r2SCAN+rVV10 predicts that C15H12N2OS in No. 2 has a bulk elastic modulus of 12 GPa.
MACE-MPA-0 (machine-learned potential) predicts that Sr3SiO in No. 74 has a bulk elastic modulus of 50 GPa.
DFT (r2SCAN) predicts that LaCu2Al in No. 166 has a bulk elastic modulus of 77 GPa.
r2SCAN+U gives Cr5(PO4)4 in No. 2 a bulk elastic modulus of 90 GPa.
r2SCAN+U gives MnSc2SnO6 in No. 146 a bulk elastic modulus of 175 GPa.
DFT (r2SCAN) predicts that KHg2 in Imma has a bulk elastic modulus of 16 GPa.
DFT (r2SCAN) gives KLiN2H4S2O6 in P21 a bulk elastic modulus of 25 GPa.
DFT (r2SCAN) gives Sr2VCl6 in P21/c a bulk elastic modulus of 29 GPa.
DFT (r2SCAN) gives pseudobrookite Ga2TiO5 a bulk elastic modulus of 188 GPa.
r2SCAN+rVV10 predicts that RhBi3 in No. 204 has a bulk elastic modulus of 83 GPa.
PET-OMAD-S+D3(BJ) (machine-learned potential) predicts that K2Li2HfS4 in No. 12 (in the unit cell of K2Li2HfSe4) has a bulk elastic modulus of 22 GPa.
r2SCAN+rVV10 gives BaAu2SnSe4 in No. 23 a bulk elastic modulus of 32 GPa.